First-principles data

N on O's site in amorphous MgAl2O4 (mean over sites) was studied in hybrid DFT (HSE06) (remark: this method missed its lab check; a learned potential made the glass), where its unrelaxed charge transition level from E_VBM, 0 → -1 in the 0 geometry equals 3.75 eV, its vertical transition level (0 → -1), depth below the conduction band minimum equals 1.42 eV, its unrelaxed charge transition level from E_VBM, -1 → 0 in the -1 geometry equals 0.40 eV and its vertical transition level (-1 → 0), depth below the conduction band minimum equals 4.74 eV.
Within hybrid DFT (HSE06), holes trapped by the film itself in a-W0.25O0.75 (site-averaged) (remark: this method missed its lab check; a learned potential made the glass; only 1 of 6 sites gave a value) is found to have an unrelaxed charge transition level from E_VBM, +2 → +1 in the +2 geometry of 3.55 eV and a vertical transition level (+2 → +1), depth below the conduction band minimum of 0.05 eV.
Within hybrid DFT (HSE06), Zr on Al's site in amorphous HfAl2O5 (mean over sites) (remark: this method missed its lab check; a learned potential made the glass; only 1 of 6 sites gave a value) is found to have an unrelaxed charge transition level from E_VBM, 0 → -1 in the 0 geometry of 5.79 eV and a vertical transition level (0 → -1), depth below the conduction band minimum of -0.28 eV.
O-site Se (SeO) in a-In0.4O0.6 (site-averaged) was studied in hybrid DFT (HSE06) (remark: this method missed its lab check; a learned potential made the glass; often inside a band), where its unrelaxed charge transition level from E_VBM, +1 → 0 in the +1 geometry equals 2.55 eV and its vertical transition level (+1 → 0), depth below the conduction band minimum equals -0.43 eV.
Y-site Ta (TaY) in a-Y0.4O0.6 (site-averaged) was studied in hybrid DFT (HSE06) (remark: this method missed its lab check; a learned potential made the glass), where its unrelaxed charge transition level from E_VBM, +1 → +2 in the +1 geometry equals 2.75 eV, its vertical transition level (+1 → +2), depth below the conduction band minimum equals 2.43 eV, its unrelaxed charge transition level from E_VBM, -1 → 0 in the -1 geometry equals 3.52 eV and its vertical transition level (-1 → 0), depth below the conduction band minimum equals 1.74 eV.
Within hybrid DFT (HSE06), an interstitial Pt atom (Pt_i) in a-La0.1818Si0.1818O0.6364 (site-averaged) (remark: this method missed its lab check; a learned potential made the glass; only 2 of 6 sites gave a value) is found to have an unrelaxed charge transition level from E_VBM, +3 → +4 in the +3 geometry of -0.93 eV and a vertical transition level (+3 → +4), depth below the conduction band minimum of 6.67 eV.
A missing O atom (VO) in a-Ta0.2857O0.7143 (site-averaged) was studied in hybrid DFT (HSE06) (remark: this method missed its lab check; a learned potential made the glass), where its unrelaxed charge transition level from E_VBM, -2 → -1 in the -2 geometry equals 3.73 eV and its vertical transition level (-2 → -1), depth below the conduction band minimum equals 1.15 eV.
Within hybrid DFT (HSE06), interstitial Pt in amorphous Si3N4 (mean over sites) (remark: this method missed its lab check in oxides; a learned potential made the glass) is found to have an unrelaxed charge transition level from E_VBM, +2 → +1 in the +2 geometry of 2.29 eV, a vertical transition level (+2 → +1), depth below the conduction band minimum of 1.94 eV, an unrelaxed charge transition level from E_VBM, +1 → 0 in the +1 geometry of 2.05 eV, a vertical transition level (+1 → 0), depth below the conduction band minimum of 2.16 eV, an unrelaxed charge transition level from E_VBM, 0 → +1 in the 0 geometry of 0.09 eV and a vertical transition level (0 → +1), depth below the conduction band minimum of 4.13 eV.
Rh on Al's site in amorphous Al2O3 (mean over sites) was studied in hybrid DFT (HSE06) (remark: this method missed its lab check; a learned potential made the glass), where its unrelaxed charge transition level from E_VBM, -1 → 0 in the -1 geometry equals 1.63 eV, its vertical transition level (-1 → 0), depth below the conduction band minimum equals 3.83 eV, its unrelaxed charge transition level from E_VBM, -2 → -1 in the -2 geometry equals 3.05 eV and its vertical transition level (-2 → -1), depth below the conduction band minimum equals 2.41 eV.